DFT results

| crystal | space group | method | remark | result |
|---|---|---|---|---|
| TbCoGe₃ | No. 107 | r²SCAN | - | cell volume V (10 atoms) 174.7 Å³ |
| Pb4FeSb6S14 | P21/c | PBE+D3 | D3 may have made this false | unit-cell volume 1168 Å³; number of formula units Z 2; volume per atom 23.37 Å³ |
| PbTaS2 | P63/mmc | r²SCAN | - | volume of the conventional unit cell 176.2 Å³; number of atoms in the cell 8; volume per atom 22.02 Å³ |
| Ba₂CuO₂(BO₃) | No. 10 | r²SCAN | - | volume of the unit cell (36 atoms) 579.6 Å³ |
| zinc-blende BP | No. 216 | optB86b-vdW | - | unit-cell volume 93.84 Å³; number of formula units Z 4; volume per atom 11.73 Å³ |
| Li₄Al₃Cr₃Sb₂O₁₆ | No. 8 | r²SCAN+U | - | cell volume (Z = 2) 544.3 Å³ |
| CsRbSn₂F₆ | No. 38 | GGA-PBEsol | - | cell volume V (20 atoms) 450.5 Å³ |
| Sn₂Te₃ | No. 166 | r²SCAN | - | unit cell volume (hexagonal axes) 491.7 Å³; number of atoms in the cell 15 |
| Be₃Cu | No. 12 | PET-OMat-S (machine-learned potential) | - | cell volume V (Z = 4) 140.7 Å³ |
| MgNa2SnSe4 | C2/m | PET-OMAD-S (machine-learned potential) | - | volume of the unit cell 370.5 Å³; number of formula units Z 2 |
| Sr₂GeSe₄ | No. 11 | r²SCAN | - | conventional cell volume 403.0 Å³; number of formula units Z 2 |
| Ti₅N₄ | No. 87 | r²SCAN | - | cell volume V 188.8 Å³; number of formula units Z 2; volume per atom 10.49 Å³ |
| FeMo(SO₄)₃ | No. 14 | r²SCAN | - | volume of the unit cell 863.6 Å³; number of atoms in the cell 68 |
| fluorite-type PtAl₂ | - | r²SCAN+rVV10 | - | unit cell volume (Z = 4) 204.5 Å³; volume per atom 17.05 Å³ |
| Na₃SbSe₃ | No. 198 | r²SCAN+rVV10 | - | volume of the unit cell 710.6 Å³; number of atoms in the cell 28 |
| BaSr₂Ca₃ | No. 123 | GGA-PBEsol | - | conventional cell volume (Z = 1) 281.5 Å³ |
| Hf₂Pd | No. 139 | r²SCAN+rVV10 | - | cell volume (Z = 2) 113.9 Å³; volume per atom 18.99 Å³ |
| GeSe₂ | No. 92 | r²SCAN-L | - | conventional cell volume 334.7 Å³; number of formula units Z 4; volume per atom 27.89 Å³ |
| W₂MoS₃Se₃ | No. 8 | GFN1-xTB (tight binding) | doubtful: it relaxed to a cell whose proportions differ from the given one's by over 8% | unit cell volume 321.9 Å³; number of formula units Z 2 |
| FrAu3S2 | C2/m | r²SCAN | - | unit cell volume (12 atoms) 370.4 Å³; volume per atom 30.87 Å³ |
| Ga₂AlP₂Sb | No. 8 | PET-OMat-S+D3(BJ) (machine-learned potential) | - | cell volume 272.5 Å³; number of formula units Z 2; volume per atom 22.71 Å³ |
| MgIn3 | I4/mmm | AM05 | - | cell volume (8 atoms) 193.4 Å³ |
| LiCr₅S₈ | No. 12 | r²SCAN | - | unit-cell volume (28 atoms) 468.7 Å³ |
| MgPbBeSnTe4 | P2/m | GGA-PBEsol | - | volume of the unit cell 216.1 Å³; number of formula units Z 1 |